{"compound": "ordered Ga0.25Al0.75N", "space_group": "Pmn2_1", "system": "Ga 2p level, reference: gallium, in space group 64", "method": "DFT (r2SCAN)", "VBM-referenced binding energy (BE) [eV]": 1115.32, "core-level shift (CLS) [eV]": -1.08, "core-level shift in the initial-state approximation [eV]": -2.70, "final-state screening contribution to the chemical shift [eV]": 1.62}
{"compound": "Ge2V3S6", "space_group": "R-3", "method": "DFT (r2SCAN)", "G-modulus [GPa]": 44, "Young's modulus [GPa]": 107}